DFT results

RbGdBeS3 in Cmcm by r²SCAN+rVV10 -> net magnetization 0.00 μ_B/atom
monoclinic ZnLaCl₅ in C2/c by r²SCAN+rVV10 -> mh* along [101̄] 4.3 m0, hole effective mass at 2° from [101] 5.7 m0, hole effective mass along b 11 m0
rhombohedral Hf₃CN in R3m by PBEsol -> mass density 13.23 g/cm³, formation energy ΔEcp relative to the most competing phases 25 meV atom⁻¹, DOS(EF) 0.78 per eV per atom
CaCu2AlS4 in I-42m by r2SCAN -> magnitude of CQ(Cu) 10.8 MHz, max. NQR freq. (Cu) 5.41 MHz, electric field gradient (EFG) Vzz at aluminum nuclei 0.19 ×10²¹ V/m², (Vxx − Vyy)/Vzz at the Al site 0.00, magnitude of CQ(Al) 0.663 MHz, max. NQR freq. (Al) 0.199 MHz
tetragonal Y₅Sb₄Te in I4/m by r²SCAN+rVV10 -> Fermi-level DOS including spin-orbit effects 0.22 per eV per atom
GdInSe2 in R-3m by r²SCAN+rVV10 -> CBM effective mass 1.10 m0
CdHg6S7 in R3m by Stillinger-Weber (force field) -> bulk modulus B 67 GPa
orthorhombic ZnHg₃Te₄ in Amm2 by PBEsol -> min. optical phonon freq. at Γ (imag. as negative) 16.46 cm⁻¹
orthorhombic SnCa₂S₄ in Cmmm by r²SCAN+rVV10 -> hydrostatic pressure coefficient of the energy gap 12.9 meV/GPa, calculated V(dE_g/dV) -0.61 eV, calculated derivative of the smallest direct gap with respect to ln V -0.61 eV, B 47.2 GPa
Ga2SnO3 in C2/m by r²SCAN+rVV10 -> net magnetization 0.00 μ_B/atom
orthorhombic Y₆O₅F₈ in C222 by r2SCAN -> average volume of yttrium atoms by Bader partitioning 12.4 Å^3, average volume of oxygen atoms by Bader partitioning 14.9 Å^3, average volume of fluorine atoms by Bader partitioning 13.6 Å^3
rhombohedral PTeSe₃ in R3m by r²SCAN+rVV10 -> net magnetization 0.00 μ_B/atom
monoclinic TmK₃F₆ in P2₁/c by r2SCAN -> average net Bader charge per K atom 0.90 e, average net Bader charge per Tm atom 2.33 e, average net Bader charge per F atom -0.84 e
ScTiSn in P4/nmm by r2SCAN -> bulk modulus B 88 GPa
monoclinic HgCdS₂ in Cm by r2SCAN -> formation enthalpy -0.52 eV/atom
tetragonal Rh₃MgLa₂Sb₄ in P4̄m2 by r2SCAN -> absorptive part of the interband relative permittivity at 0.5 eV 45, absorptive part of the interband relative permittivity at 0.75 eV 23, absorptive part of the interband relative permittivity at 1 eV 22, absorptive part of the interband relative permittivity at 1.25 eV 15, absorptive part of the interband relative permittivity at 1.5 eV 14, absorptive part of the interband relative permittivity at 2 eV 12
monoclinic CsH₂PO₄ in P2₁/c by r2SCAN -> CBM effective mass 0.48 m0
BaGe3Se4 in Pm by HSE06 -> calculated bandgap 1.02 eV
diamond (C), +3.38% shear, axes [001] and [110] by AIREBO (force field) -> min. optical phonon freq. at Γ (imag. as negative) 1582 cm⁻¹
monoclinic SiTe in C2 by r²SCAN+rVV10 shifted to the HSE06 gap -> calculated blueshift of the absorption onset from the bandgap 0.30 eV, direct absorption edge (α = 10 μm⁻¹) 1.34 eV, ideal solar cell efficiency for a 0.5 μm thick absorber with direct absorption only 22.3 %
cubic AlFeCo₂(110) slab in Fm3̄m, slab: large by RPBE -> RPBE adsorption energy of N -0.56 eV, RPBE-calculated adsorption energy E_ads for NH -0.25 eV, DFT-RPBE adsorption energy of atomic nitrogen minus that of NH -0.32 eV
hexagonal Sn₆Ta₆Zr in P6/mmm by r2SCAN -> C11 276 GPa, C12 92.6 GPa, C13 49.9 GPa, C33 229 GPa, C44 76.2 GPa
tetragonal ZrHf₂ in I4/mmm by r2SCAN -> density of states at the Fermi level 1.37 per eV per atom
Heusler AlCu₂Ti, under biaxial strain of +1.6% in the (001) plane by EAM (force field) -> min. optical phonon freq. at Γ (imag. as negative) 154.0 cm⁻¹